Computed values

[DFT (PBEsol)] K2Cd17 intermetallic [R-3m]: theoretical band gap = 0.00 eV
[CAM-B3LYP] CsGdHgSe3 (cesium gadolinium mercury selenide) [Cmcm], structure from r2SCAN with the rVV10 vdW correction: theoretical band gap = 4.86 eV; vs expt.: band gap = 2.53 eV (orthorhombic, single crystal, (001) face)
[DFT (r2SCAN)] Tl2Cu3AcF12 (thallium copper actinium fluoride) [R-3m]: theoretical band gap = 0.00 eV
[r²SCAN-L] BaSrMg2Ge2 (barium strontium magnesium germanide) [P4mm]: theoretical band gap = 0.00 eV
[DFT (r2SCAN)] ZnBa2AsSb [P21/m], (100)-oriented surface, 14.9 Å thick film: theoretical band gap = 0.68 eV
[hybrid DFT (HSE06)] CaSr3Sb2O9 [P21/c]: theoretical band gap = 3.48 eV
[HSE06+D3] CSe2 [P42/mnm], at 1.5 GPa: theoretical band gap = 2.61 eV
[hybrid DFT (HSE06)] Ba2Cu(AsO4)2 [C2/m]: theoretical band gap = 4.19 eV
[DFT (PBEsol)] MgCd2Sc6In3 intermetallic [C2/m]: theoretical band gap = 0.00 eV
[hybrid DFT (HSE06)] C8H12CuN2O8S2 [P21/c]: theoretical band gap = 4.23 eV
[DD-RSH-CAM] ZrW2O8 (zirconium tungstate) [C2/m]: theoretical band gap = 6.49 eV; vs expt.: ZrW2O8 (P213): band gap = 4.0 eV (powder)
[r²SCAN+U] NiZnCdMg4O7 [R3m]: theoretical band gap = 2.01 eV
[hybrid DFT (HSE06)] TiZnCu2S2Se2 [Ama2]: theoretical band gap = 0.00 eV
[hybrid DFT (HSE06)] CuMnS4 (copper manganese sulfide) [P21/c]: theoretical band gap = 0.00 eV
[revTPSS] LaNi2ZnAl4 [Immm]: theoretical band gap = 0.00 eV
[hybrid DFT (HSE06)] C20H17ClN2O4 [P1]: theoretical band gap = 4.12 eV